First-principles data

compound, space group, functional, result
Sc5SiS4, I4/m, BLYP, volume of the conventional unit cell (Z = 2) 384.2 Å³
TaMg2N3, "C2/c, No. 15", DFT (LDA), volume of the conventional unit cell (Z = 4) 288.6 Å³; volume per atom 12.02 Å³